| crystal | symmetry | method | result |
|---|---|---|---|
| FeOCl-type TiNI | - | r2SCAN+rVV10 | net magnetic moment 0.00 μB/formula unit |
| SnFeF4 | C2/c, No. 15 | r2SCAN+U | total magnetic moment 0.00 μB per formula unit |